Calculated properties

Crystal & Symmetry & Functional & Remark & Result \\
\hline
melt-quenched amorphous La-Sc-O-N (cation ratio La:Sc = 95:5, N/(N+O) = 0.19) & - & r2SCAN+rVV10 & a learned potential made the glass & phonon entropy at room temperature 3.31 k_B per atom; ZPE 46.8 meV atom⁻¹ \\
Ba3Ag2In4 & C2/m, No. 12 & r²SCAN & - & E_above_hull 88 meV atom⁻¹; E_coh per atom 2.83 eV atom⁻¹; D(EF) 0.66 per eV per atom; γ_bare 14.04 mJ/(mol K²); theoretical density 6.19 g/cc \\
In4AlSb5 & I-4m2 & PET-OMAD-S (machine-learned potential) & - & min. optical phonon freq. at Γ (imag. as negative) 36.36 cm^-1; average linear CTE at room temperature 1.269 10⁻⁶/K; mean Gruneisen parameter ⟨γ⟩ (300 K) 0.141; constant-pressure heat capacity (Cp) at room temperature 239.3 J/(mol K); entropy at 298.15 K 427.3 J/(mol K) \\
La4NSe2S & P2/m, No. 10 & r2SCAN+rVV10 & - & E_above_hull 37 meV atom⁻¹; E_coh per atom 5.90 eV atom⁻¹; D(EF) 0.44 per eV per atom; γ_bare 8.40 mJ/(mol K²); theoretical density 6.34 g/cc \\
Zr3Fe & Pnma, No. 62 & r²SCAN & - & E_above_hull 113 meV atom⁻¹; E_coh per atom 5.40 eV atom⁻¹; D(EF) 0.92 per eV per atom; γ_bare 8.64 mJ/(mol K²); theoretical density 6.77 g/cc \\
YSc3O6 & P21/m, No. 11 & r²SCAN & - & vibrational entropy at 50 K 5 J/(mol K); vibrational entropy at 100 K 29 J/(mol K); vibrational entropy at 200 K 101 J/(mol K); vibrational entropy at 298 K 169 J/(mol K); vibrational entropy at 600 K 320 J/(mol K); vibrational entropy at 1000 K 442 J/(mol K) \\
HfTi2Al4 & I4/mmm & PBEsol+DMFT & - & Sommerfeld coefficient γ 14.084 mJ/(mol K²) \\
La2MgZn6 & P-3m1, No. 164 & r²SCAN & - & E_above_hull 74 meV atom⁻¹; E_coh per atom 2.33 eV atom⁻¹; D(EF) 0.67 per eV per atom; γ_bare 14.31 mJ/(mol K²); theoretical density 6.23 g/cc \\
Rh2Pd3 & R-3m, No. 166 & r²SCAN & - & E_above_hull 33 meV atom⁻¹; E_coh per atom 4.60 eV atom⁻¹; D(EF) 1.64 per eV per atom; γ_bare 19.35 mJ/(mol K²); theoretical density 12.09 g/cc \\
Hf4FeCu3 & P4/mmm, No. 123 & PBEsol+DMFT & - & Sommerfeld coefficient γ 31.864 mJ/(mol K²) \\
HfPt6Al & P4/mmm & r²SCAN & - & E_above_hull 0.0 meV atom⁻¹; E_coh per atom 6.45 eV atom⁻¹; D(EF) 0.49 per eV per atom; γ_bare 9.20 mJ/(mol K²); theoretical density 18.53 g/cc; formation energy E_f calculated with spin–orbit coupling (SOC) -0.920 eV atom⁻¹ \\
Zr2Pt2Ag & P4/mbm, No. 127 & r²SCAN & - & E_above_hull 93 meV atom⁻¹; E_coh per atom 5.99 eV atom⁻¹; D(EF) 0.70 per eV per atom; γ_bare 8.30 mJ/(mol K²); theoretical density 11.87 g/cc; formation energy E_f calculated with spin–orbit coupling (SOC) -0.863 eV atom⁻¹ \\